{"formula": "Pt2VO7", "sg": "No. 9", "case": "non-spin-polarized", "xc": "r2SCAN+rVV10", "calculated E_g [eV]": 0.00}
{"formula": "SrCu3S3", "sg": "No. 176", "xc": "r²SCAN", "bare conduction-electron plasma energy E_p [eV]": 2.13, "lowest of the three principal unscreened plasma energies [eV]": 0.68, "energy of the lowest plasmon mode [eV]": 1.82, "optical transparency window width ΔE above the plasmon [eV]": 0.24, "solar absorptance α_s (opaque) [%]": 72, "visible light transmittance of a 10 nm film [%]": 92}
{"formula": "Ca5Pt2Sn", "sg": "I4/mcm", "xc": "r²SCAN", "dip position in the reflection spectrum [nm]": 510, "R at the reflectance dip [%]": 45}
{"formula": "Ba2LaWO6", "sg": "No. 14", "xc": "r2SCAN+U", "T_MFA [K]": 9.7, "Weiss constant θ [K]": 9.7}
{"formula": "Sr4Bi6O19", "sg": "No. 197", "xc": "r²SCAN", "incompressibility [GPa]": 54}
{"formula": "Ba3YSb2O9", "sg": "No. 164", "xc": "r²SCAN", "visible light transmittance of a 10 nm film [%]": 88, "width of the hyperbolic region [eV]": 0.85, "average interband dielectric loss factor ε″ over the 800–2500 nm band": 0.00}
{"formula": "Cmcm DyCl3(001) on P63/mmc MoTe2(0001)", "xc": "r2SCAN+rVV10 with HSE06 band edges", "remark": "4f levels left out", "valence band offset E_v(DyCl3) − E_v(MoTe2) [eV]": -3.57, "conduction band offset E_c(DyCl3) − E_c(MoTe2) [eV]": 0.00867}
{"formula": "C19H11N3", "sg": "P-1", "xc": "r2SCAN+rVV10", "electron mass 24° off the [1−1−1] direction [m_0]": 12, "electron mass 19° off the c-axis [m_0]": 36}
{"formula": "AuCu3-type YIn3", "sg": "No. 221", "xc": "r²SCAN", "elastic constant C11 [GPa]": 92.9, "elastic constant C12 [GPa]": 44.5, "elastic constant C44 [GPa]": 26.9}
{"formula": "Zn2HfO4", "sg": "No. 12", "case": "temp. 300 K", "xc": "r²SCAN", "50% thermal conductivity accumulation frequency [cm^-1]": 54, "90% thermal conductivity accumulation frequency [cm^-1]": 170}
{"formula": "Sn7Si3C4", "sg": "No. 160", "xc": "GGA-PBEsol", "E_f [eV atom⁻¹]": 0.58}
{"formula": "Y2CoAu", "sg": "P4/mmm", "xc": "r²SCAN", "ρ × λ (worst axis) [×10⁻¹⁶ Ω m²]": 37.7}